Calculated properties

Crystal & Symmetry & Case & Functional & Remark & Result \\
\hline
Ga$_{16}$Co$_3$Y$_4$ & P4/mmm, no. 123 & - & DFT (r2SCAN) & - & shortest Co–Ga distance 2.38 Å; NN Ga–Ga separation 2.52 Å; shortest Y–Ga distance 2.98 Å \\
ordered Sr$_{0.8}$Ca$_{0.2}$O & R$\bar{3}$m, no. 166 & - & PBE0 & - & volume 16.4 Å³/atom \\
amorphous germanium-selenium (30 at.% Ge and 70 at.% Se) & - & - & r2SCAN+rVV10 & a learned potential made the glass & dielectric constant (electronic part) 5.95; ε(0) 8.04 \\
NdTlSe$_2$ & R$\bar{3}$m, no. 166 & - & DFT (r2SCAN) & - & bulk modulus B 40 GPa \\
Sc9HfZr2 & Immm & - & DFT (r2SCAN) & - & average distance between Hf and its 12 nearest neighbours 3.232 Å \\
L21 AlFe$_2$Ta & - & under biaxial strain of +2.4% in the (110) plane & DFT-PBEsol & - & energy relative to the unstrained structure 20.06 meV per atom; average of the two in-plane principal stresses (tension taken as positive) 10.37 GPa \\
Nb$_7$LaO$_{19}$ & P321, no. 150 & - & DFT (r2SCAN) & signs depend on the cell's orientation & Pockels tensor component r$_{11}$ -2.41 pm/V; Pockels tensor component r$_{41}$ -1.50 pm/V \\
CuGeNO & Pmmn, no. 59 & - & DFT (r2SCAN) & - & conduction-band effective mass 0.30 m0 \\
YBiO3 & Pnma & (010) surface, ending in half a plane of BiO over O, from the bulk band edges & DFT (r2SCAN) & - & surface ionisation energy 4.87 eV \\
GaBa$_8$N$_2$ & C2/m, no. 12 & - & r2SCAN+rVV10 & - & bulk modulus B 5 GPa \\
Al$_7$MgLa$_2$ & P$\bar{4}$m2, no. 115 & - & DFT (r2SCAN) & - & number of electrons in occupied 5d states per La atom 2.3; normalized first moment of the occupied La 5d projected density of states about E$_F$ -2.32 eV; number of electrons in occupied 4f states per La atom 0.2; normalized first moment of the occupied La 4f projected density of states about E$_F$ -1.41 eV; number of electrons in occupied 3p states per Al atom 2.3; normalized first moment of the occupied Al 3p projected density of states about E$_F$ -3.18 eV \\
ordered Hf$_{0.5}$Zr$_{0.5}$O$_2$ & Pc, no. 7 & magnesium–strontium defect pair (Mg$_{Hf}$–Sr$_{Hf}$), modeled as an ordered alloy & PBE0 & the host may rearrange around Mg_Hf–Sr_Hf(+2); the host may rearrange around Mg_Hf–Sr_Hf(+1) & ε(+/2+) − E$_v$ 0.86 eV \\